Formula	Symmetry	System	Method	Remark	Result
Ti$_{2}$N(210) (P4$_{2}$/mnm)/LaRu$_{2}$(111) (Fd$\bar{3}$m) interface	-	-	r²SCAN+rVV10	-	work of separation 3.26 J/m²; shortest distance across 2.01 Å
SnLa$_{2}$BaO$_{6}$	R3	uniaxial [0001] strain of -1.5%	HSE06+BSE	doubtful	binding energy of the lowest direct exciton 0.496 eV; refractive index at 589 nm with excitons 2.084
VPuCsCl$_{6}$	P312	-	r²SCAN+U	-	quadrupole coupling size (V) 0.229 MHz; highest NQR line (V) 0.047 MHz; field gradient Vzz (Cl) -5.36 ×10²¹ V/m²; field gradient's asymmetry (Cl) 0.62; quadrupole coupling size (Cl) 10.6 MHz; highest NQR line (Cl) 5.62 MHz
LuLiC$_{2}$O$_{6}$	R$\bar{3}$	uniaxial [0001] strain of +1.6%	MACE-MPA-0 (machine-learned potential)	-	volume 10.8 Å³ per atom
Cs4InAsCl12	P4/mmm	-	r²SCAN+rVV10	-	energy above hull 0.0 meV/atom; cohesive energy 3.06 eV/atom; density 3.59 g/cm³
SnPuInCl$_{6}$	P4$_{2}$nm	-	r²SCAN+U	-	mean Bader basin volume (In) 31.1 Å³; mean Bader basin volume (Pu) 21.0 Å³; mean Bader basin volume (Sn) 23.1 Å³; mean Bader basin volume (Cl) 35.4 Å³
SrMgAu2	Pnma	-	DFT (r2SCAN)	-	reflectance (450 nm) 55 %; reflectance (550 nm) 62 %; reflectance (633 nm) 67 %; reflectance (650 nm) 67 %
Sb$_{2}$OF$_{8}$	C2/m	-	r²SCAN+rVV10	elastically unstable	elastic constant (C44) -4.8 GPa; elastic constant (C55) 10.9 GPa; elastic constant (C66) 19.0 GPa; elastic constant (C15) -3.9 GPa; elastic constant (C25) -0.2 GPa; elastic constant (C35) -2.3 GPa